DFT results

HfCo6Zn5 [Cmmm] was studied in GGA-PBEsol, where its bulk modulus K equals 186 GPa.

delafossite silver indium oxide was studied in r²SCAN, where its thermal pressure slope ∂Pth/∂T along a at 300 K equals 2.3 MPa/K, its ∂Pb/∂T at constant strain at 300 K equals 2.3 MPa/K and its c-axis thermal pressure coefficient at 300 K equals 2.3 MPa/K.

Within r2SCAN-L, orthorhombic NbMoAuAl5 [Pmm2] is found to have a formation enthalpy of -0.36 eV/atom.

Hf2TaC [P63/mmc] was studied in r²SCAN, where its magnetic moment equals 0.00 μB/atom.